Within derived from VASP (r²SCAN) and from the RPA on formation and cohesion (on r²SCAN's orbitals), Sc5SbTe5 (space group C2/m) is found to have a RPA formation energy minus that of the density functional of 0.054 eV per atom.